At the G₀W₀@r2SCAN (with r2SCAN's spin-orbit coupling added) level, orthorhombic SrSnO3 (space group No. 62) shows a calculated smallest direct gap from G0W0 with spin-orbit coupling of 4.27 eV and a calculated direct QP gap minus fundamental QP gap (G_0W_0, SOC included) of 0.06 eV.
At the G₀W₀@r2SCAN (with r2SCAN's spin-orbit coupling added) level, Bi6WO12 (space group No. 148) shows a calculated smallest direct gap from G0W0 with spin-orbit coupling of 3.38 eV and a calculated direct QP gap minus fundamental QP gap (G_0W_0, SOC included) of 0.39 eV.